Simulation summary

CoFeV (I4mm, #107) by r2SCAN => total spin moment 2.91 μB per formula unit
Cr₇O₁₂Sr (Im3̄, #204) by r2SCAN (remark: another spin order may be lower) => total spin moment 20.0 μB per formula unit
ReV₃W (I4mm, #107) by r2SCAN => total spin moment 0.00 μB per formula unit
C₅La₂Zr₄ (R3̄m, #166) by r2SCAN => total spin moment 0.00 μB per formula unit
Au₃Bi₄La₃ (I4̄3d, #220) by r2SCAN+rVV10 => total spin moment 0.00 μB per formula unit
PdY (Pnma, #62) by r2SCAN => total spin moment 0.00 μB per formula unit
Br₂K₄O (I4/mmm, #139) by r2SCAN+rVV10 => total spin moment 0.00 μB per formula unit
CaCo2O4 (Pnma) by r2SCAN+U => total spin moment 0.00 μB per formula unit
Cs₂F₅MoO (I4mm, #107) by LDA+U+SOC (remark: another spin order may be lower) => total spin moment 1.00 μB per formula unit
CdSb2O4 (P2/m) by r2SCAN+D4 => total spin moment 0.00 μB per formula unit
RhNiCu2 (Pmm2) by optPBE-vdW (remark: another spin order may be lower) => total spin moment 1.04 μB per formula unit
Al₄BaCu₄ (I4/mmm, #139) by r2SCAN => total spin moment 0.00 μB per formula unit